Task: estimate the DFT-r2SCAN result for La<sub>2</sub>Ag<sub>12</sub>Al<sub>5</sub> (space group No. 166).
Answer: bare Drude plasma energy 3.89 eV, smallest eigenvalue of the unscreened plasma frequency tensor 3.56 eV, energy of the lowest-lying plasmon 10.29 eV, plasmonic quality factor −ε<sub>1</sub>/ε<sub>2</sub> at 633 nm 0.64, solar absorptance of an opaque sample 32 % and daylight transmittance of a 10 nm film 32 %

Q: What does DFT-r2SCAN give for CaCu5-type EuCu<sub>5</sub>?
A: The bare Drude plasma energy is 4.98 eV, the smallest eigenvalue of the unscreened plasma frequency tensor is 3.84 eV, the plasmonic quality factor −ε<sub>1</sub>/ε<sub>2</sub> at 633 nm is 0.80, the solar absorptance of an opaque sample is 30 %, the daylight transmittance of a 10 nm film is 36 % and the hyperbolic bandwidth is 0.00 eV.